First-principles data

LaPS4 (space group I41/acd) was studied in r²SCAN+rVV10, where its average volume of lanthanum atoms by Bader partitioning equals 21.0 Å3, its average volume of phosphorus atoms by Bader partitioning equals 10.0 Å3 and its average volume of sulfur atoms by Bader partitioning equals 29.1 Å3. Within r²SCAN, alpha-BaTi(PO4)2 is found to have a static dielectric constant ε0 of 13. Yb on Ag's site in Ag2ZnSiS4 (space group Pmn21) (in the growth that favours it most) was studied in r²SCAN with HSE06 band edges (remark: further charges may be stable), where its formation energy (charge +1, Fermi level at VBM) equals 0.28 eV and its formation energy (charge -1, Fermi level at VBM) equals 5.35 eV. Within r²SCAN+rVV10 shifted to the HSE06 gap, C9H5Cl2NO (space group P2/c) is found to have an energy at which direct absorption first reaches 1 per micrometre of 3.08 eV, a calculated onset energy in excess of the band gap Eg of 0.04 eV, an energy at which direct absorption first reaches 10 per micrometre of 3.25 eV, a direct contribution to the absorption coefficient at 589 nm of 0.00 per μm and a η_max of an ideal 0.5 μm thick solar cell (direct transitions only) of 3.6 %. Within r²SCAN+U, Sr2Pb2CuFeO6 (space group Pnc2) is found to have a number of 6s electrons per lead atom in filled states of 1.7, a centroid of the occupied Pb 6s PDOS (E_VBM = 0) of -6.99 eV, a number of 6p electrons per lead atom in filled states of 1.3, a centroid of the occupied Pb 6p PDOS (E_VBM = 0) of -3.63 eV, a number of 3d electrons per copper atom in filled states of 9.6 and a centroid of the occupied Cu 3d PDOS (E_VBM = 0) of -2.01 eV. Within r²SCAN, Ag2Zn3Ga3 (space group C2/m) is found to have a color coordinate L* of 90, a redness (a*) of -1, a CIE 1976 b* coordinate of -3 and a chroma in the CIE L*a*b* colour space of 3. InCrAsO6 (space group P42nm) was studied in r²SCAN+U, where its effective mass of electrons equals 6.80 m0. The 121Sb Mössbauer spectrum of Ba6SbSe4 (space group Cmcm) was studied in r²SCAN+rVV10, where its isomer shift at Sb nuclei (InSb standard) equals 1.00 mm/s, its nuclear quadrupole coupling constant of antimony equals 5.51 mm/s, its principal component of the electric field gradient at the antimony site equals -12.6 ×10²¹ V/m² and its (Vxx − Vyy)/Vzz at the Sb site equals 0.65. The (0001) surface of Cu2MnTi3S8 (space group R-3m) (ending in half a plane of Mn over Cu) was studied in r²SCAN, where its WF equals 4.5 eV. Positive charge carriers (holes) in Y3CuSiS7 (space group P63) was studied in r²SCAN + spin-orbit coupling, where its Seebeck coefficient S at T = 300 K and doping concentration 1e+18 cm⁻³ equals 580 μV/K, its Seebeck coefficient S at T = 300 K and doping concentration 1e+19 cm⁻³ equals 383 μV/K, its Seebeck coefficient S at T = 300 K and doping concentration 1e+20 cm⁻³ equals 196 μV/K and its Seebeck coefficient S at T = 300 K and doping concentration 1e+21 cm⁻³ equals 55 μV/K. Within r²SCAN+U, Rb2TlNp2O7 (space group P-1) is found to have a formation energy per atom of -2.6 eV per atom. Within r²SCAN+rVV10 with HSE06 band edges, ordered Mg0.5Cd0.5GeAs2 (space group I-4) is found to have a p-type doping limit above the VBM of 0.05 eV and an n-type doping limit below the CBM of -0.13 eV.